We ran DSH on a Sr dopant on a Sc site (Sr_Sc) in orthorhombic perovskite AlScO3 (1 in 8) and found that its M_tot per cell is 1 Bohr magnetons and its maximum local spin moment is 0.332 Bohr magnetons.
When SrLiP3O9 (No. 2) is calculated with r2SCAN, the elastic modulus c45 is 4.1 GPa, the elastic modulus c46 is 0.0 GPa and the elastic modulus c56 is 8.1 GPa.
We ran HSE06 on Ga on Si's site next to N on C's site in 4H-SiC (P63mc) and found that its total magnetization for charge state q = 0 is 0 Bohr magnetons.
We ran DD-RSH-CAM on a F dopant on a Se site (F_Se) in Ge3SeS2 (No. 11) and found that its (−/+) level relative to the valence band maximum is 0.65 eV and its (−/+) level's depth below the conduction band minimum is 0.20 eV.
When Sc5Ge3(10-12) surface (No. 193) is calculated with r2SCAN, the surface energy per unit area is 1.36 J/m².
When NbRuSr2O6 (No. 87) (at 300 K) is calculated with r2SCAN, the grain-interior phonon thermal conductivity parallel to a at 100 nm grain size is 3.6 W/(m K), the lattice thermal conductivity κL of an individual 100 nm crystallite along the b axis is 3.6 W/(m K) and the intragrain lattice thermal conductivity along c for a grain size of 100 nm is 4.3 W/(m K).
When Fe2MoCr3 (No. 38) is calculated with r2SCAN (remark: doubtful), the magnetization M is 0.90 μB per atom.
We ran PBEsol on CdHg2BeTe4 (I-4) and found that its min. optical phonon freq. at Γ (imag. as negative) is 27.20 cm^-1.
When a neutral Al antisite on the Nb site (Al_Nb) in Al9NbTa2 (No. 139) (48-atom cell) is calculated with AM05, the average DOS within approximately ±0.4 eV of the Fermi level is 0.273 states/eV per atom.
We ran r2SCAN on Ga10PdSr2(101) surface (No. 139) (12.9 Å film) (remark: doubtful) and found that its average DOS within approximately ±0.2 eV of the Fermi level is 0.304 states/eV per atom.
We ran r2SCAN on the (100) surface of Ca4InGe4 (C2/c) (ending in In over Ca and, on the other side, ending in Ca over Ge) and found that its average surface formation energy is 0.81 J/m² and its tensile surface stress averaged over both faces and all in-plane directions is 0.9 N/m.
We ran r2SCAN + SOC on SnAgYTe3 (No. 11) and found that its VB spin splitting is 0.00 meV, its spin-splitting parameter α of the valence band is 0.00 eV Å, its SOC-induced conduction-band spin splitting is 0.00 meV and its linear spin-splitting coefficient of the conduction band is 0.00 eV Å.
When KAuTe (P63/mmc) is calculated with r2SCAN+rVV10, the Fermi-level DOS projected onto Au 5d orbitals (per eV per Au atom) is 0.015, the Fermi-level DOS projected onto Te 5s orbitals (per eV per Te atom) is 0.00 and the Fermi-level DOS projected onto Te 5p orbitals (per eV per Te atom) is 0.038.
When BaMo2O12As2 (No. 14) is calculated with r2SCAN, the bulk modulus B is 56 GPa.
When ordered Hg0.5Zn0.5S (No. 33) (+2% biaxial strain in the (001) plane) is calculated with PBEsol, the min. optical phonon freq. at Γ (imag. as negative) is 31.26 cm^-1.
When Ba2Au2SbAs (P-6m2) is calculated with r2SCAN+rVV10, the zz component of the Ba electric-field-gradient tensor in its principal axis system is -1.72 ×10²¹ V/m², the EFG asymmetry parameter η at the Ba site is 0.00, the Ba quadrupolar coupling magnitude is 9.82 MHz, the highest pure quadrupole resonance frequency of barium is 4.91 MHz, the zz component of the Sb electric-field-gradient tensor in its principal axis system is -22.0 ×10²¹ V/m² and the EFG asymmetry parameter η at the Sb site is 0.00.
We ran r2SCAN+rVV10 on Cu3ZnO6H6Cl2 (No. 164) and found that its hole effective density of states (Nv) at 300 K is 1.1e+20 cm^-3, its energy separation to the next valence band of the same spin is 0.28 eV and its energy spacing ΔE between the α- and β-spin valence-band tops is 0.19 eV.
When GaPoBr (No. 58) is calculated with r2SCAN+rVV10, the average volume per atom is 32.0 Å³/atom.
We ran r2SCAN+rVV10 on the Ti2AlC(0001) [P6_3/mmc]/MgTa2O6(101) [P4_2/mnm] interface (remark: this method failed a lab check: work of separation) and found that its work of separation is 2.44 J/m².
When BaCa2LaCu (P4/mmm) is calculated with r2SCAN, the bulk modulus B is 23 GPa.
We ran LDA on In2Rh (No. 225) (remark: without LO-TO splitting) and found that its maximum zone-center phonon frequency (no LO-TO splitting) is 174 cm^-1.
We ran r2SCAN on Sc4AsP2 (No. 63) and found that its elastic modulus c44 is 46.8 GPa, its elastic modulus c55 is 47.4 GPa and its elastic modulus c66 is 69.7 GPa.
When Pb3Ca (No. 221) is calculated with r2SCAN, the shear modulus G is 19.2 GPa, the elastic modulus (E) is 50.0 GPa, the lateral contraction ratio ν is 0.30, the mass per unit volume is 9.26 g cm⁻³, the B is 42.5 GPa and the universal anisotropy factor AU is 0.10.
When As2SiO5 (Cmc21) is calculated with DD-RSH-CAM, the calculated smallest direct gap is 6.277 eV.
When La2Ir3Ge5 (Ibam) is calculated with r2SCAN, the bulk modulus B is 141 GPa.
We ran r2SCAN on LaAu4Ge2 (P42/mnm) and found that its interband contribution to ε2 at 3 eV is 12 and its interband contribution to ε2 at 5 eV is 6.6.
When Cd3V (No. 221) (-1.5% uniaxial strain along [110], other dimensions held) is calculated with AM05 (remark: not the ground state), the calculated bandgap is 0.00 eV.
We ran r2SCAN on PdAg2Rb3F9 (No. 164) and found that its electron occupation of the 2p subshell per fluorine atom is 5.7 and its centroid of the occupied F 2p PDOS (EF = 0) is -4.24 eV.
We ran r2SCAN on the (010) surface of BaNb8O14 (Pbam) (ending in O over half a plane of O and 2 Nb) and found that its energy of filled surface states above the top of the valence band is 0.27 eV and its directionally averaged tensile surface stress is -1.3 N/m.
We ran r2SCAN on Pt3RhLa4 (No. 25) and found that its N(EF) including spin-orbit coupling is 0.65 per eV per atom and its atomisation energy per atom including spin-orbit effects is 5.64 eV/atom.
We ran r2SCAN on Nb3O5 (Cc) and found that its shortest Nb–O distance is 2.00 Å.
We ran r2SCAN on the (101) surface of Dy2Be2GeO7 (P-421m) (ending in Dy over O, from the bulk band edges) (remark: 4f levels left out) and found that its VBM depth below vacuum is 6.79 eV.